Compound & Space group & Functional & Highest polar longitudinal frequency [cm-1] \\
\hline
Ca2PbSi3O9 & P-1 & r2SCAN & 1072 \\